Computed values

Sr2MgSbO6 in Fm-3m was studied in r²SCAN, where its position of the highest-frequency peak in the oxygen NQR spectrum equals 0.778 MHz.
Rb$_{4}$As$_{3}$ in Cmcm was studied in r2SCAN+rVV10, where its As–As nearest-neighbor distance equals 2.41 angstrom and its first-neighbor distance r(Rb–As) equals 3.54 angstrom.
CuVS$_{2}$ in P6$_{3}$/mmc was studied in r²SCAN, where its electron effective mass in the ab plane equals 0.35 m_e and its m$_{e}$* along c equals 0.27 m_e.
ScAu$_{3}$ in Pmmn was studied in r²SCAN (remark: without LO-TO splitting), where its top zone-centre optical mode equals 208 cm^-1.
Within r²SCAN, BiCdS2Br in C2/m (at 300 K) is found to have an a-axis lattice thermal conductivity of a single 100 nm grain of 0.63 W/(m K), a κ$_{L}$ ∥ b (within one 100 nm grain) of 1.3 W/(m K) and a c-axis lattice thermal conductivity of a single 100 nm grain of 0.53 W/(m K).
CaMg$_{12}$Zn$_{5}$ in Immm was studied in r²SCAN, where its L* (CIELAB colour) equals 92, its a* equals 0.00, its color parameter b* equals 0.00 and its CIELAB chroma C* equals 0.00.
La$_{2}$Ni$_{4}$ZnAs$_{3}$ in P$\bar{4}$m2 was studied in r²SCAN, where its modulus of rigidity (G) equals 53.2 GPa, its elastic modulus (E) equals 140 GPa, its transverse contraction ratio equals 0.31, its mass density equals 7.92 g cm⁻³, its bulk modulus equals 123 GPa and its universal anisotropy index A^U equals 0.40.
Hf(SO4)2·4H2O in Fddd was studied in r2SCAN+rVV10 shifted to the HSE06 gap, where its RI at 589 nm (along a) equals 1.63, its index of refraction for b-polarized light (589 nm) equals 1.67 and its index of refraction for c-polarized light (589 nm) equals 1.68.
Ti$_{2}$CrRh$_{9}$ in P4/mmm was studied in r²SCAN, where its modulus of rigidity (G) equals 141 GPa, its elastic modulus (E) equals 355 GPa, its transverse contraction ratio equals 0.26, its mass density equals 10.8 g cm⁻³, its bulk modulus equals 246 GPa and its universal anisotropy index A^U equals 0.49.
Cs2Rb2RhO4 in C2/m was studied in r²SCAN, where its average atomic basin volume of cesium from Bader analysis equals 34.0 Å^3, its average atomic basin volume of rubidium from Bader analysis equals 25.5 Å^3, its average atomic basin volume of rhodium from Bader analysis equals 17.2 Å^3 and its average atomic basin volume of oxygen from Bader analysis equals 16.7 Å^3.
Bi on Sn's site in SnSiO3 in P2/c was studied in the study of a defect in HSE06 (with r2SCAN's lattice and size correction), where its donor level below the CBM (HSE06) equals 1.52 eV, its defect acceptor ionization energy E$_{A}$ − E$_{V}$ calculated with HSE06 equals 2.36 eV and its deepest defect level from the nearest band edge (HSE06) equals 1.52 eV.
Ca$_{2}$MgMoO$_{6}$ in C2/m was studied in r²SCAN, where its energy above the convex hull equals 20 meV atom⁻¹, its cohesive energy equals 5.73 eV per atom and its mass density equals 4.26 g cm⁻³.
K$_{2}$O (110) [Fm$\bar{3}$m] grown on InGaO$_{3}$ (10$\bar{1}$2) [P6$_{3}$/mmc] was studied in r2SCAN+rVV10, where its W$_{sep}$ equals 1.07 J/m², its smallest cross-interface atomic separation equals 2.03 angstrom and its interface dipole (ID) equals -3.19 eV.
Within r²SCAN, TaCrPt6 in P4/mmm is found to have an atomic volume of 15.3 Å³ per atom.
Within r2SCAN+rVV10 shifted to the HSE06 gap, Hg$_{2}$SnSe$_{4}$ in I$\bar{4}$2m is found to have a RI (long-wavelength limit) of 2.91, an ε$_{∞}$ of 8.46, a n at 589 nm of 3.21, a birefringence in the long-wavelength limit of 0.071, a birefringence at 589 nm of 0.157 and a direct-transition absorption onset at α = 1 × 10⁴ cm⁻¹ of 1.11 eV.
Within r²SCAN, Sc2S3 in Pnma (remark: without LO-TO splitting) is found to have a top zone-centre optical mode of 373 cm^-1.
Within r²SCAN, ZnSn$_{4}$ in I4/mmm is found to have a width of the hyperbolic region of 0.00 eV and a mean interband ε″ (800–2500 nm) of 54.
Within r2SCAN+rVV10, Sc4SnBiTe2 in P2/m is found to have a Te 5p PDOS at E$_{F}$ (states/eV/Te atom) of 0.048.
Hf8CN in Fm-3m (on the lattice of Ti8CN) was studied in TPSS, where its average DOS within approximately ±0.2 eV of the Fermi level equals 0.723 states/eV per atom.
NiPd$_{4}$ in R$\bar{3}$m was studied in r²SCAN, where its electric field gradient V$_{zz}$ at Ni equals -1.02 ×10²¹ V/m², its asymmetry parameter of the electric field gradient at Ni equals 0.00, its Ni quadrupolar coupling magnitude equals 3.98 MHz and its position of the highest-frequency peak in the nickel NQR spectrum equals 1.99 MHz.
Within HSE, LiMn6P4 in P-6m2 is found to have a calculated energy band gap of 0.00 eV.
C$_{18}$H$_{54}$B$_{2}$P$_{2}$Si$_{4}$ in P$\bar{1}$ was studied in r2SCAN+rVV10, where its elastic tensor component C$_{45}$ equals -2.1 GPa, its elastic tensor component C$_{46}$ equals 1.3 GPa and its elastic tensor component C$_{56}$ equals -1.4 GPa.
Within r²SCAN, Sr$_{3}$Sn$_{2}$O$_{7}$ in I4/mmm is found to have a calculated spin-orbit-corrected direct band-gap energy of 3.44 eV.
the Nb$_{2}$Rh$_{5}$Pt$_{5}$(100) surface in C2/m (d$_{slab}$ = 10.4 Å) was studied in GGA-PBEsol, where its specific surface energy equals 2.61 J/m².